r2SCAN gives BeCl2 (I41/acd) a compression modulus of 10 GPa.

r²SCAN+D3(BJ)-ATM gives Lu$_{6}$Se$_{5}$ (C2/m) (ε$_{biax}$ = -0.8% in the (001) plane) a density of states N(E) averaged over approximately E$_{F}$ ± 0.4 eV of 0.519 states/eV per atom.

r2SCAN predicts that Hf$_{2}$Ir$_{5}$Ge (Pbam) has a small-sphere absorption in water over the 400–700 nm range of 7.6 μm²/μm³ and a small-sphere absorption in water over the 700–1350 nm range of 3.0 μm²/μm³.

rVV10 gives a sheet of Zr2SeTe3 (P-3m1) (3 layers) an energy of cleavage of 0.44 J m⁻².

r2SCAN gives Ca$_{3}$Rh$_{2}$Au (P4/mmm) a hyperbolic window width of 0.00 eV and a mean imaginary dielectric constant ε₂ due to interband transitions at wavelengths of 800 to 2500 nm of 41.

r2SCAN gives FrS$_{2}$AtO$_{8}$ (C2/m) a CBM effective mass of 0.92 m0.

r2SCAN gives LaYCu$_{2}$Ga$_{2}$ (P$\bar{3}$m1) a plasma energy of 3.44 eV, a r.m.s. Fermi speed of 4.07 ×10⁵ m/s, a λ × ρ$_{0}$ of 18.4 ×10⁻¹⁶ Ω m², a min. plasma freq. of 3.40 eV, a plasma frequency along the direction where it is highest of 3.46 eV and a figure of merit ρλ along the optimal transport axis of 17.0 ×10⁻¹⁶ Ω m².

r²SCAN+rVV10 gives TlFeO2 (P21) an E$_{f}$ of -1.31 eV/atom.

r2SCAN gives LiBe$_{2}$PH$_{2}$ (P2$_{1}$/m) a calculated band gap E$_{g}$ of 3.38 eV.

PBEsol predicts that HgPbSn$_{2}$Te$_{4}$ (P2/m) has a wavenumber of the lowest-lying optical phonon at the Brillouin zone centre (negative if imaginary) of 23.88 1/cm.

r2SCAN gives wurtzite-stannite Cu$_{2}$MnSiSe$_{4}$ (120) (outermost layer CuSe, subsurface MnSe and Se) an out-of-plane displacement of outer copper atoms (positive away from the slab centre) of -0.67 angstrom and an out-of-plane displacement of outer selenium atoms (positive away from the slab centre) of -0.03 angstrom.

r2SCAN gives YAg$_{3}$ (I4/mmm) a reflectance at 450 nm of 47 %, a reflectance at 550 nm of 58 %, a reflectance at 633 nm of 58 % and a reflectance at 650 nm of 58 %.

r²SCAN+rVV10 predicts that a tetragonal CuGaSe$_{2}$(101)/cubic BaSnO$_{3}$(110) stack has a work of separation (WoS) of 0.652 J m⁻², a minimum interfacial distance of 1.92 angstrom and a dipole-induced potential shift at the interface of 0.445 eV.

r²SCAN+U gives Ti2VO2(PO4)2 (P21/c) a Weiss constant θ of 0.15 K.

HSE06 with spin–orbit coupling gives Nb$_{2}$Ru$_{3}$Ge$_{2}$ (R3m) an intrinsic σ/τ at 600 K of 0.011 ×10¹⁸ per Ω m s and an intrinsic σ/τ at 900 K of 0.19 ×10¹⁸ per Ω m s.

r²SCAN+rVV10 predicts that Im-3m V(110) on P-6m2 InSe(0001), fit 2 (remark: this method failed a lab check: work of separation) has a work of separation (WoS) of 2.08 J m⁻².

r2SCAN predicts that PbTcO$_{3}$ (Fd$\bar{3}$m) has a maximum local magnetic moment of 1.45 μB, a magnetisation μ$_{0M}$ of 0.42 T, a magnitude of the spin polarisation P at the Fermi energy of 96 % and an energy by which FM order is favored over the best competing order of 13 meV per magnetic atom.

r2SCAN gives Pr$_{3}$WO$_{6}$(BO$_{3}$) (P6$_{3}$) (at T = 600 K) a frequency below which phonons contribute 50% of κ$_{L}$ of 46 1/cm and a frequency below which phonons contribute 90% of κ$_{L}$ of 180 1/cm.

r2SCAN predicts that SrRhPdSn$_{2}$ (P4/nmm) has a density of 7.79 g/cm^3.

r2SCAN gives YbPdZn (Pnma) a hyperbolic window width of 0.00 eV and a mean imaginary dielectric constant ε₂ due to interband transitions at wavelengths of 800 to 2500 nm of 50.

r²SCAN+rVV10 predicts that Gd$_{4}$Te$_{3}$Se$_{4}$ (C2/m) has an absolute value of the spin moment μ$_{S}$ at the Gd site (SOC included) of 6.97 μB.

r²SCAN+rVV10 predicts that C8H10N4O4S (P-1) has an energy above the ground-state hull of 303 meV atom⁻¹, an atomisation energy per atom of 4.65 eV/atom and a density of 1.69 g/cm^3.

r²SCAN+rVV10 predicts that TmGaS$_{3}$ (Ama2) (remark: 4f levels left out) has a calculated direct gap E$_{g}$^dir of 2.31 eV.

HSE06 predicts that a complex of a silicon atom occupying an arsenic lattice site and an indium atom occupying a gallium lattice site in gallium arsenide has a binding energy E$_{b}$ (energy released on pairing) for E$_{F}$ = E$_{v}$ + E$_{g}$/2 of -0.08 eV and a binding energy E$_{b}$ (energy released on pairing) for n-type limit, E$_{F}$ = E$_{c}$ of -0.08 eV.

vdW-DF3-opt2 gives aluminum diboride (11$\bar{2}$0) (P6/mmm) (9.0 Å thick) a density of states N(E) averaged over approximately E$_{F}$ ± 0.2 eV of 0.206 states/eV per atom.

r²SCAN+rVV10 gives NiPt$_{4}$Te$_{8}$ (P3m1) a density of 10.09 g/cm^3, an atomisation energy per atom of 4.12 eV/atom and a density of states at the Fermi energy of 0.424 per eV per atom.

mBEEF gives GaY$_{4}$N$_{5}$ (Imm2) a calculated band gap E$_{g}$ of 1.99 eV.

When Rh (Fm-3m) is measured, a = 3.804 Å (cF4). r2SCAN predicts that Rh (Fm-3m) has a lattice parameter a of 11.40 angstrom.

r2SCAN predicts that Ag$_{2}$TaV$_{2}$S$_{6}$ (P$\bar{1}$) has a shear modulus G of 20.1 GPa, an elastic modulus of 53.9 GPa, a negative ratio of transverse to axial strain of 0.34, a density of 5.25 g/cm^3, a bulk modulus (K) of 50.3 GPa and a universal anisotropy of 5.2.

r²SCAN with spin–orbit coupling gives SrCaZnSb$_{2}$ (Cmc2$_{1}$) (remark: The undoped crystal's own electrons and holes change the coefficient by 10 μV/K or more up to 10¹⁹ per cm³ at 600 K and up to 10¹⁹ at 900 K, and the second set's often at heavier doping and lower temperature too. Those values, of which some even have their sign reversed, hang on the gap, and on giving electrons and holes the same relaxation time. r2SCAN usually makes a gap too narrow. HSE06 gives these bands a gap of 0.42 eV) an intrinsic Seebeck coefficient along the c axis at 300 K of 369 μV K⁻¹, an intrinsic Seebeck coefficient along the c axis at 600 K of 202 μV K⁻¹ and an intrinsic Seebeck coefficient along the c axis at 900 K of 147 μV K⁻¹.

r2SCAN predicts that LaPdAu (P$\bar{6}$2m) has a shear modulus G of 25.9 GPa, an elastic modulus of 71.1 GPa, a negative ratio of transverse to axial strain of 0.37, a density of 10.9 g/cm^3, a bulk modulus (K) of 91.3 GPa and a universal anisotropy of 0.21.

HSE12 gives HfAgZn2 (Fm-3m) (on the lattice of LaAgZn2) an elastic tensor component C$_{44}$ of 21.10 GPa, a Poisson's ratio (Voigt–Reuss–Hill average) of 0.292, a v$_{L}$ (polycrystal) of 2.254 km/s, a transverse wave speed c$_{T}$ in a polycrystalline solid of 1.222 km/s and a θ$_{D}$ from elastic constants of 146.8 K.